First-principles data

MS2 gives Al4CaRhSi2 [P4/mmm, tetragonal] a formation energy of -0.48 eV/atom.
HSEsol predicts that CsCuZnTiS4 [P2] has a formation energy of -1.19 eV/atom.
DFT-PBEsol gives FeNiZn4CdAg [Pmmm] (1 + 1 superlattice) a formation energy of 0.04 eV/atom.
DFT-PBEsol predicts that CrMnV [Cmmm, orthorhombic] (superlattice with a 1 + 1 repeat) has a formation energy of -0.14 eV/atom.
DFT (r2SCAN) gives C2N2Sc3Zr [P4/mmm, tetragonal] a formation energy of -1.36 eV/atom.
DFT (r2SCAN) gives PtPd2Mg [P4/mmm] a formation energy of -0.53 eV/atom.
AM05 predicts that Ca2Mg3Zn [R-3m] has a formation energy of -0.12 eV/atom.
DFT (r2SCAN) gives RhSi4As4 [P1] a formation energy of -0.21 eV/atom.
DFT (r2SCAN) gives B5LaMgO10 [P21/c, monoclinic] a formation energy of -2.91 eV/atom.
RPA@r2SCAN predicts that HfPoSe4 [P2/m] has a formation energy of -0.77 eV/atom.
hybrid DFT (HSE06) predicts that Nb3W5 [P4/mmm, tetragonal] has a formation energy of -0.06 eV/atom.
DFT (LDA) gives HSnZr3 [Pm-3m, cubic] a formation energy of -0.59 eV/atom.
DFT (r2SCAN) predicts that Cu2Mg8Zn [Immm, orthorhombic] has a formation energy of -0.02 eV/atom.
LAK gives Al4As3Bi2In [Imm2, orthorhombic] (remark: doubtful: it includes the strain energy of another functional's geometry) a formation energy of -0.23 eV/atom.
PET-OMat-S (machine-learned potential) gives ZrCuGe2 [P4/nmm] a formation energy of -0.49 eV/atom.
r2SCAN+rVV10 gives C10H12N2O3S [P-1, triclinic] a formation energy of -0.13 eV/atom.
DFT (LDA) gives hexagonal Li3Sb (remark: doubtful: it includes the strain energy of another functional's geometry) a formation energy of -0.69 eV/atom.
DFT (r2SCAN) predicts that Y2NiGe3 [Pmm2] has a formation energy of -0.78 eV/atom.
MACE-MPA-0 (machine-learned potential) gives Ac2CdO4 [I4/mmm, tetragonal] a formation energy of -2.61 eV/atom.
HSEsol predicts that Nd3Te4 [I-43d] has a formation energy of -1.71 eV/atom.
r2SCAN+rVV10 gives C6H8N2O2S2 [P21/c, monoclinic] a formation energy of -0.18 eV/atom.
r2SCAN+rVV10 predicts that CsAgH2I4 [I222] has a formation energy of -0.50 eV/atom.
DFT (r2SCAN) gives CaLaIrCu [Amm2] a formation energy of -0.40 eV/atom.
r2SCAN+rVV10 predicts that S5SbSe [P1, triclinic] has a formation energy of -0.01 eV/atom.